DFT results

Calculations on an oxygen vacancy in hexagonal yttrium indium oxide in P6$_{3}$cm, No. 185 (site 6c at 0.31 0 0.1) with DD-RSH-CAM (remark: further charges may be stable) yield an E(2+/+) - E$_{VBM}$ of 3.71 eV, an E$_{CBM}$ - E(2+/+) of 1.06 eV, an E(+/0) - E$_{VBM}$ of 3.78 eV and an E$_{CBM}$ - E(+/0) of 0.99 eV.

With HSE06 hybrid DFT, we obtain for C$_{16}$H$_{18}$CuO$_{10}$ in P$\bar{1}$, No. 2 a computed minimum direct energy gap of 3.94 eV.

Calculations on Nd2SiO4Se in Pbcm with r2SCAN meta-GGA yield an average Bader charge of Nd of 2.18 e, an average Bader charge of Si of 3.30 e, an average Bader charge of O of -1.60 e and an average Bader charge of Se of -1.28 e.

With r2SCAN with spin–orbit coupling, we obtain for electron transport in Ba$_{2}$AgSbO$_{6}$ in I4/m, No. 87 (remark: The undoped crystal's own electrons and holes change the coefficient by 10 μV/K or more up to 10¹⁸ per cm³ at 600 K and up to 10¹⁹ at 900 K, and the second set's often at heavier doping and lower temperature too. Those values hang on the gap, and on giving electrons and holes the same relaxation time. r2SCAN usually makes a gap too narrow. HSE06 gives these bands a gap of 1.86 eV) an absolute Seebeck coefficient S(T = 600 K) at doping level N = 1e+18 cm⁻³ of -789 μV/K, an absolute Seebeck coefficient S(T = 600 K) at doping level N = 1e+19 cm⁻³ of -623 μV/K, an absolute Seebeck coefficient S(T = 600 K) at doping level N = 1e+20 cm⁻³ of -425 μV/K and an absolute Seebeck coefficient S(T = 600 K) at doping level N = 1e+21 cm⁻³ of -224 μV/K.